Calculated properties

Within HSE06 with spin–orbit coupling, In0.4375Al0.125Ga0.4375P/Ge on Ge(110) (remark: this method failed a lab check: barrier for electrons) is found to have an E_c(Ge) - E_c(In₀.₄₃₇₅Al₀.₁₂₅Ga₀.₄₃₇₅P) of -0.311 eV.